Simulation summary

| Compound | Symmetry | Theory | Enthalpy of mixing ΔH_mix from the F-43m end members InP and GaP [meV per atom] |
|---|---|---|---|
| cubic ordered In0.75Ga0.25P | No. 215 | RPBE | 14.35 |